1. RaVSeS2 [Amm2]: r2SCAN+rVV10 worst-axis resistivity scaling figure of merit ρ_0 × λ 208 ×10⁻¹⁶ Ω m², degree of transport spin polarisation 95 %
2. VPtGe [P21/m], +3% biaxial strain in the (100) plane: rMS-RPBEl calculated bandgap 0.00 eV
3. WSSe/ZrSeS heterobilayer: HSE06 with r2SCAN's spin-orbit shift calculated E_g(bottom layer) 1.38 eV, calculated E_g(top layer) 1.90 eV
4. NbW2Mo5 [I4/mmm]: GGA-PBEsol minimum optical phonon frequency ω_min at the Γ point (imaginary modes negative) 135.6 cm⁻¹, e-ph resistivity at 300 K (I ∥ ab) 4.472 uOhm cm, ρ_ph(300 K) along c 4.450 uOhm cm, electron-phonon interaction constant lambda 0.287, electronic mean free path at T = 300 K 17.78 nm